Crystal & Space group & System & Functional & κ$_L$ along c at 300 K (HSE06, phonon BTE) [W/m·K] \\
\hline
BeTa$_2$SiO$_8$ & I$\bar{4}$m2 & temperature: 300 & HSE06 & 13.68 \\